Computed values

Compound & Space group & Functional & Result \\
\hline
Tl2BeSnSe4 & I-4 & r2SCAN+rVV10 & minimum Be–Se interatomic distance 2.24 Å; minimum Sn–Se interatomic distance 2.55 Å; minimum Tl–Se interatomic distance 3.22 Å \\
AgZnF3 & R-3c & r²SCAN & minimum Zn–F interatomic distance 2.02 Å; minimum Ag–F interatomic distance 2.40 Å \\